Calculated properties

YBaKSi2O7 in P2_1/c, no. 14, phosphorus dopant on a silicon site, Wyck. 4e, frac. coords 0.33 0.73 0.38, defect's lowest-energy growth limit by r²SCAN with HSE06 band edges → formation energy with Fermi level in mid gap -0.12 eV
CdCu2GeTe2S2 in C2, no. 5, copper vacancy, at the defect's most favorable μ limit by r²SCAN with HSE06 band edges → formation energy with Fermi level in mid gap 0.11 eV
GaInCu2O4 in P-3m1, no. 164, fluorine dopant on an oxygen site, 2d position, fractional coordinates 1/3, 2/3, 0.42, growth conditions that best promote this defect by r²SCAN with HSE06 band edges → formation energy with Fermi level in mid gap 1.22 eV
Cu2BiLaO2S2 in P4mm, no. 99, fluorine dopant on an oxygen site, at the defect's most favorable μ limit by r²SCAN with HSE06 band edges (remark: further charges may be stable) → formation energy with Fermi level in mid gap 0.67 eV
CaSr2O3 in P-3m1, no. 164, oxygen interstitial, at the defect's most favorable μ limit by r²SCAN with HSE06 band edges → formation energy with Fermi level in mid gap 1.87 eV
SnPtSe in Pca2_1, no. 29, arsenic dopant on a selenium site, at the defect's most favorable μ limit by r²SCAN with HSE06 band edges → formation energy with Fermi level in mid gap 0.59 eV
Ga2Cu2Te3S in C2, no. 5, magnesium dopant on a copper site, at the defect's most favorable μ limit by r²SCAN+rVV10 with HSE06 band edges → formation energy with Fermi level in mid gap 1.13 eV
LaAsO4 in I4_1/a, no. 88, oxygen interstitial, at the defect's most favorable μ limit by r²SCAN with HSE06 band edges → formation energy with Fermi level in mid gap 2.71 eV